First-principles data

C4H5AgN4S2 (space group P-1, #2), n-type carriers
functional: HSE06 with spin–orbit coupling
Seebeck coefficient at 900 K (doping 1e+18 per cm³): -734 μV/K
Seebeck coefficient at 900 K (doping 1e+19 per cm³): -536 μV/K
Seebeck coefficient at 900 K (doping 1e+20 per cm³): -337 μV/K
Seebeck coefficient at 900 K (doping 1e+21 per cm³): -130 μV/K

CsBi(CO3)2 (space group C2/c, #15)
functional: DFT (r2SCAN)
volume: 15.7 Å³ per atom